1. MnMo2O8 (P-1): r²SCAN+U+rVV10 Neel temperature 4.6 K, mean field temperature 13 K, Curie Weiss temperature 10 K, magnon bandwidth 4.3 meV, fastest magnon speed 0.52 km/s, slowest magnon speed 0.09 km/s
2. Bi2LiMnO6 (R3, #146): r²SCAN+U Neel temperature 266 K, mean field temperature 516 K, Curie Weiss temperature 510 K, magnon bandwidth 200 meV